At the HSE06 (on a learned potential's structures, which DFT didn't relax again where its forces were small, with any size correction from that potential's own relaxations, and in HSE06's lattice) level, GeMnO4Zn (R-3, #148) (ion: Cu, by: interstitial, directions: 1) shows a HSE06 migration barrier of interstitial Cu along the lowest-energy path of 0.451 eV. At the r2SCAN+rVV10 level, Y5SnTe5 (C2/m) shows a wavelength of the reflectance dip of 630 nm and a R_min at the reflectivity dip of 28 %. According to PBEsol, L10 FePt (remark: without LO-TO splitting) has a top zone-centre optical mode of 240 cm^-1. At the r2SCAN level, C9Hf14Zr2 (R-3m, #166) shows a ΔH_f of -0.83 eV/atom.